Calculated properties

crystal	symmetry	case	theory	result
orthorhombic RbCuO2	Cmcm	(010)-oriented surface	r2SCAN meta-GGA	surface energy 0.3 J/m2
orthorhombic CaSc2BC3	Cmcm	-	r2SCAN meta-GGA	density 3.14 g/cm³; energy above competing phases 309 meV/atom; cohesive energy 5.86 eV/atom
hexagonal Laves phase HfCr2	-	-	r2SCAN meta-GGA	energy of formation 0.1 eV/atom
cubic VMnRuIr	F-43m	-	r2SCAN meta-GGA	largest spin moment within a sphere 3.78 μB
tetragonal CdSn2Te3	I4/mmm	-	OFR2	density of states within about 0.2 eV of the Fermi level 0.176 states/eV per atom
tetragonal ScIr2Ga7	I4/mmm	-	r2SCAN+rVV10	elongation of the equilibrium shape 1; flatness of the equilibrium shape 1.03; share of the equilibrium shape on its main form of face 25 %; mean surface energy of the equilibrium shape 1.40 J/m²; formation energy of a 5 nm particle -0.314 eV per atom; sphericity of the equilibrium shape 0.97
tetragonal LaRuIrP2	I-4m2	-	r2SCAN meta-GGA	volume 18 Å³/atom
orthorhombic La2MnO2Se2	Cmc2_1	-	r2SCAN and HSE06	largest shear thickness coupling k2 2.0 %; largest clamped film e31f 0.41 C/m²; largest harvesting figure 1.1 GPa